According to r2SCAN, for the best-conducting or the mean polarisation, Ba3Al3Si2 in Cmcm (remark: above a zero of ε1 at 0.69 eV that is too damped to count) has a lowest plasmon energy for the most conductive or the average polarisation of 10.85 eV.
At the r2SCAN + SOC level, CdIn4As4S in R3m (remark: The undoped crystal's own electrons and holes change the coefficient by 10 μV/K or more up to 10¹⁸ per cm³ at 300 K, up to 10¹⁹ at 600 K and up to 10²⁰ at 900 K, and the second set's often at heavier doping and lower temperature too. Those values, of which some even have their sign reversed, hang on the gap, and on giving electrons and holes the same relaxation time. r2SCAN usually makes a gap too narrow. HSE06 gives these bands a gap of 0.39 eV) shows an undoped a-axis Seebeck coefficient at 300 K of -119 μV/K, an undoped a-axis Seebeck coefficient at 600 K of -96 μV/K, an undoped a-axis Seebeck coefficient at 900 K of -87 μV/K, an undoped c-axis Seebeck coefficient at 600 K of -179 μV/K and an undoped c-axis Seebeck coefficient at 900 K of -169 μV/K.
At the optB86b-vdW level, CsLiYTe3 in Cmcm shows a theoretical density of 4.88 g/cc, an energy relative to the most stable decomposition products of 101 meV per atom and a Fermi-level density of states of 0.81 per eV per atom.
According to r2SCAN meta-GGA, the (110) surface of Mg7Zn8In5N5S15 in Pmc21 has a surface energy per unit area of 0.62 J/m^2.